Calculated properties

r2SCAN shifted to the HSE06 gap gives Mg3PdO2(BO3)2 (C2/m) a refractive index at long wavelengths of 2.15, an electronic permittivity of 4.64, a refractive index at 589 nm of 2.34, a birefringence at long wavelengths of 0.175, a birefringence at 589 nm of 0.258 and a Abbe number of 6.4.

r2SCAN shifted to the HSE06 gap predicts that dithallium chromate (Pnma) has a refractive index at long wavelengths of 2.25, an electronic permittivity of 5.04, a refractive index at 589 nm of 2.37, a birefringence at long wavelengths of 0.083, a birefringence at 589 nm of 0.130 and a Abbe number of 13.

r2SCAN+U shifted to the HSE06 gap predicts that K2AgFeF6 (R-3) has a refractive index at long wavelengths of 1.55, an electronic permittivity of 2.41, a refractive index at 589 nm of 1.58, a birefringence at long wavelengths of 0.007, a birefringence at 589 nm of 0.008 and a Abbe number of 27.

r2SCAN shifted to the HSE06 gap predicts that Cs5KF6 (C2/m) has a refractive index at long wavelengths of 1.51, an electronic permittivity of 2.28, a refractive index at 589 nm of 1.52, a birefringence at long wavelengths of 0.001, a birefringence at 589 nm of 0.001 and a Abbe number of 77.

r2SCAN shifted to the HSE06 gap gives Ca2Bi2O2Se3 (C2/m) a refractive index at long wavelengths of 3.15, an electronic permittivity of 9.92, a refractive index at 589 nm of 4.07, a birefringence at long wavelengths of 1.105, a birefringence at 589 nm of 2.093 and an onset of direct absorption at 1 per μm of 1.65 eV.

r2SCAN+rVV10 shifted to the HSE06 gap predicts that CsRbSnS3 (C2/m) has a refractive index at long wavelengths of 1.97, an electronic permittivity of 3.89, a refractive index at 589 nm of 2.05, a birefringence at long wavelengths of 0.110, a birefringence at 589 nm of 0.127 and a Abbe number of 17.

r2SCAN shifted to the HSE06 gap predicts that luzonite-type In0.25Ga0.75P has a refractive index at long wavelengths of 2.99, an electronic permittivity of 8.93, a refractive index at 589 nm of 3.36, an onset of direct absorption at 1 per μm of 2.11 eV, a calculated onset above band gap of 0.06 eV and an onset of direct absorption at 10 per μm of 3.12 eV.

r2SCAN+rVV10 shifted to the HSE06 gap predicts that Sr2LaUS6 (P21/c) has a refractive index at long wavelengths of 2.34, an electronic permittivity of 5.47, a refractive index at 589 nm of 2.48, a birefringence at long wavelengths of 0.029, a birefringence at 589 nm of 0.036 and an onset of direct absorption at 1 per μm of 3.13 eV.

r2SCAN+rVV10 shifted to the HSE06 gap predicts that Cs2NbI2Cl4 (I4/mmm) has a refractive index at long wavelengths of 2.00, an electronic permittivity of 4.02, a refractive index at 589 nm of 1.86, a birefringence at long wavelengths of 0.145, a birefringence at 589 nm of 0.084 and an onset of direct absorption at 1 per μm of 1.64 eV.

r2SCAN+U shifted to the HSE06 gap predicts that divanadium trioxide (P-1) has a refractive index at long wavelengths of 2.34, an electronic permittivity of 5.46, a refractive index at 589 nm of 2.46, a birefringence at long wavelengths of 0.074, a birefringence at 589 nm of 0.119 and an onset of direct absorption at 1 per μm of 2.63 eV.

r2SCAN shifted to the HSE06 gap predicts that BaY2Mo4O16 (C2/c) has a refractive index at long wavelengths of 2.08, an electronic permittivity of 4.31, a refractive index at 589 nm of 2.13, a birefringence at long wavelengths of 0.023, a birefringence at 589 nm of 0.025 and a Abbe number of 28.

r2SCAN+U shifted to the HSE06 gap gives MgZn6Mn12O24 (P1) a refractive index at long wavelengths of 2.15, an electronic permittivity of 4.62, a refractive index at 589 nm of 2.27, a birefringence at long wavelengths of 0.236, a birefringence at 589 nm of 0.278 and an onset of direct absorption at 1 per μm of 2.61 eV.

r2SCAN+U+rVV10 shifted to the HSE06 gap gives AgMnBr3 (C2/m) a refractive index at long wavelengths of 2.02, an electronic permittivity of 4.06, a refractive index at 589 nm of 2.07, a birefringence at long wavelengths of 0.054, a birefringence at 589 nm of 0.061 and a Abbe number of 24.

r2SCAN+rVV10 shifted to the HSE06 gap gives C11H12N4O3S (P-1) a refractive index at long wavelengths of 1.82, an electronic permittivity of 3.32, a refractive index at 589 nm of 1.88, a birefringence at long wavelengths of 0.410, a birefringence at 589 nm of 0.490 and a Abbe number of 17.

r2SCAN shifted to the HSE06 gap predicts that lutetium carbodiimide (R-3c) has a refractive index at long wavelengths of 1.93, an electronic permittivity of 3.71, a refractive index at 589 nm of 1.98, a birefringence at long wavelengths of 0.579, a birefringence at 589 nm of 0.637 and a Abbe number of 27.

r2SCAN shifted to the HSE06 gap gives NaLi2YCl6 (R3) a refractive index at long wavelengths of 1.69, an electronic permittivity of 2.85, a refractive index at 589 nm of 1.71, a birefringence at long wavelengths of 0.005, a birefringence at 589 nm of 0.005 and a Abbe number of 44.

r2SCAN+U shifted to the HSE06 gap gives Tl3NiMn2F9 (P-3m1) a refractive index at long wavelengths of 1.80, an electronic permittivity of 3.23, a refractive index at 589 nm of 1.83, a birefringence at long wavelengths of 0.000, a birefringence at 589 nm of 0.000 and a Abbe number of 34.

r2SCAN+rVV10 shifted to the HSE06 gap gives In2SiSeS2 (C2/m) a refractive index at long wavelengths of 3.00, an electronic permittivity of 9.01, a refractive index at 589 nm of 3.65, a birefringence at long wavelengths of 0.207, a birefringence at 589 nm of 0.346 and an onset of direct absorption at 1 per μm of 1.58 eV.

r2SCAN+rVV10 shifted to the HSE06 gap gives C16H12N2O4S (P-1) a refractive index at long wavelengths of 1.89, an electronic permittivity of 3.58, a refractive index at 589 nm of 1.98, a birefringence at long wavelengths of 0.593, a birefringence at 589 nm of 0.732 and a Abbe number of 12.

r2SCAN shifted to the HSE06 gap gives PaFe4P12 (Im-3) a refractive index at long wavelengths of 4.18, an electronic permittivity of 17.5, a refractive index at 589 nm of 4.52, an onset of direct absorption at 1 per μm of 1.29 eV, a calculated onset above band gap of 0.17 eV and an onset of direct absorption at 10 per μm of 1.38 eV.

r2SCAN+U shifted to the HSE06 gap predicts that Mn3OF8 (P-1) has a refractive index at long wavelengths of 1.91, an electronic permittivity of 3.63, a refractive index at 589 nm of 2.03, a birefringence at long wavelengths of 0.212, a birefringence at 589 nm of 0.351 and an onset of direct absorption at 1 per μm of 2.01 eV.

r2SCAN+U shifted to the HSE06 gap predicts that CrO(PO4) (P-1) has a refractive index at long wavelengths of 1.99, an electronic permittivity of 3.98, a refractive index at 589 nm of 2.07, a birefringence at long wavelengths of 0.089, a birefringence at 589 nm of 0.094 and a Abbe number of 17.

r2SCAN shifted to the HSE06 gap predicts that TlPbF3 (R3c) has a refractive index at long wavelengths of 1.87, an electronic permittivity of 3.50, a refractive index at 589 nm of 1.92, a birefringence at long wavelengths of 0.063, a birefringence at 589 nm of 0.073 and a Abbe number of 26.

r2SCAN shifted to the HSE06 gap gives Rb3Pt2O4 (Cmcm) a refractive index at long wavelengths of 2.58, an electronic permittivity of 6.67, a refractive index at 589 nm of 1.25, a birefringence at long wavelengths of 1.512, a birefringence at 589 nm of 2.114 and an onset of direct absorption at 1 per μm of 1.17 eV.

r2SCAN shifted to the HSE06 gap+SOC gives RaCa4Te5 (C2/m) a refractive index at long wavelengths of 2.41, an electronic permittivity of 5.82, a refractive index at 589 nm of 2.61, a birefringence at long wavelengths of 0.010, a birefringence at 589 nm of 0.019 and an onset of direct absorption at 1 per μm of 2.81 eV.

r2SCAN shifted to the HSE06 gap+SOC predicts that SrPbZn2F8 (I-4) has a refractive index at long wavelengths of 1.59, an electronic permittivity of 2.51, a refractive index at 589 nm of 1.60, a birefringence at long wavelengths of 0.002, a birefringence at 589 nm of 0.003 and a Abbe number of 49.

r2SCAN shifted to the HSE06 gap predicts that Sr2UN3 (Fddd) has a refractive index at long wavelengths of 2.45, an electronic permittivity of 6.00, a refractive index at 589 nm of 2.63, a birefringence at long wavelengths of 0.055, a birefringence at 589 nm of 0.041 and an onset of direct absorption at 1 per μm of 2.24 eV.

r2SCAN shifted to the HSE06 gap predicts that Fr2AgInF6 (Fm-3m) has a refractive index at long wavelengths of 1.61, an electronic permittivity of 2.58, a refractive index at 589 nm of 1.62, a Abbe number of 63, an onset of direct absorption at 1 per μm of 5.21 eV and a calculated onset above band gap of 1.10 eV.

r2SCAN+rVV10 shifted to the HSE06 gap gives KSmSiSe4 (P21) a refractive index at long wavelengths of 2.33, an electronic permittivity of 5.42, a refractive index at 589 nm of 2.45, a birefringence at long wavelengths of 0.104, a birefringence at 589 nm of 0.135 and a Abbe number of 14.

r2SCAN+rVV10 shifted to the HSE06 gap predicts that ordered Rb0.5K0.25Na0.25Cl (Imma) has a refractive index at long wavelengths of 1.56, an electronic permittivity of 2.43, a refractive index at 589 nm of 1.58, a birefringence at long wavelengths of 0.001, a birefringence at 589 nm of 0.002 and a Abbe number of 50.

r2SCAN+U shifted to the HSE06 gap predicts that Ce(OH)2F (P21/m) has a refractive index at long wavelengths of 1.67, an electronic permittivity of 2.79, a refractive index at 589 nm of 1.69, a birefringence at long wavelengths of 0.015, a birefringence at 589 nm of 0.018 and a Abbe number of 61.

r2SCAN shifted to the HSE06 gap predicts that Ac2PH2I (P-3m1) has a refractive index at long wavelengths of 2.61, an electronic permittivity of 6.82, a refractive index at 589 nm of 2.89, a birefringence at long wavelengths of 0.011, a birefringence at 589 nm of 0.006 and an onset of direct absorption at 1 per μm of 2.49 eV.